Task: estimate the r²SCAN+SOC result for Pb3Sn2SeTe4 (space group I4mm).
Answer: conventional cell volume 663.5 Å³ and number of atoms in the cell 20

Task: estimate the r²SCAN result for Sr3Ag2Ga4 (space group C2/m).
Answer: unit cell volume 457.0 Å³ and number of atoms in the cell 18

Task: estimate the GGA-PBEsol result for full-Heusler TiFe2Sn.
Answer: cell volume V (Z = 4) 212.5 Å³ and volume per atom 13.28 Å³

Task: estimate the r²SCAN+rVV10 result for Rb2Te2 (space group I4/mmm).
Answer: unit-cell volume (8 atoms) 317.0 Å³ and volume per atom 39.63 Å³

Task: estimate the Stillinger-Weber (force field) result for Cd4Hg4TeS7 (space group P1).
Answer: volume of the conventional unit cell 415.3 Å³ and number of atoms in the cell 16

Task: estimate the SevenNet-0 (machine-learned potential) result for SrPbDySbO6 (space group F-43m).
Answer: volume of the unit cell (40 atoms) 592.5 Å³

Q: What does r²SCAN+rVV10 give for LiSn2IBr4 (space group C2/m)?
A: The volume of the conventional unit cell (16 atoms) is 467.2 Å³.

Q: What does HSE give for Ti3As4 (space group Pnma)?
A: The cell volume V is 505.4 Å³ and the number of atoms in the cell is 28.

Q: What does r²SCAN give for MgCdTe2 (space group P3m1)?
A: The volume of the conventional unit cell is 137.6 Å³, the number of formula units Z is 1 and the volume per atom is 34.39 Å³.

Task: estimate the HSEsol result for cubic perovskite RbSnI3.
Answer: volume of the conventional unit cell 232.5 Å³ and number of atoms in the cell 5

Task: estimate the HSE06+D3 result for chalcopyrite CdSiP2.
Answer: cell volume (Z = 4) 327.5 Å³ and volume per atom 20.47 Å³

Task: estimate the r²SCAN result for K2ThS3 (space group C2/m).
Answer: volume of the unit cell 698.9 Å³ and number of formula units Z 4

Q: What does r²SCAN+rVV10 give for EuMgHg10Se4S8 (space group P1)?
A: The unit-cell volume (Z = 1) is 623.5 Å³ and the volume per atom is 25.98 Å³.

Task: estimate the r²SCAN result for NaAgGa2Te4 (space group I-4).
Answer: conventional cell volume (Z = 2) 518.8 Å³ and volume per atom 32.42 Å³

Task: estimate the GGA-PBEsol result for Co3Ni2 (space group C2/m).
Answer: cell volume 103.6 Å³ and number of atoms in the cell 10

Q: What does r²SCAN+rVV10 give for Ca8Sb5P (space group I-4)?
A: The volume of the conventional unit cell (28 atoms) is 806.7 Å³.

Q: What does r²SCAN give for Sr2LaO3 (space group C2/m)?
A: The conventional cell volume is 1232 Å³ and the number of formula units Z is 12.

Q: What does PET-OMAD-S (machine-learned potential) give for InAl3N2As2 (space group Cmm2) (remark: doubtful: it relaxed to a cell whose proportions differ from the given one's by over 8%)?
A: The unit cell volume is 270.5 Å³ and the number of formula units Z is 2.

Task: estimate the DFT-LDA result for YLuGaN3 (space group P3m1).
Answer: unit cell volume 71.46 Å³ and number of atoms in the cell 6

Q: What does r²SCAN give for CoRhGe2 (space group Pmn21)?
A: The unit-cell volume is 113.4 Å³, the number of atoms in the cell is 8 and the volume per atom is 14.17 Å³.

Task: estimate the BLYP result for CsCl-type YIr.
Answer: unit cell volume 42.30 Å³, number of formula units Z 1 and volume per atom 21.15 Å³

Task: estimate the r²SCAN result for SrAg2Au3 (space group P6/mmm).
Answer: unit cell volume (6 atoms) 127.9 Å³

Task: estimate the GGA-PBE result for LuGaO3 (space group R3c).
Answer: unit-cell volume (hexagonal axes) 350.2 Å³ and number of formula units Z 6

Q: What does PET-OMAD-S (machine-learned potential) give for Sc4GaN5 (space group I4/mmm)?
A: The cell volume (20 atoms) is 217.0 Å³.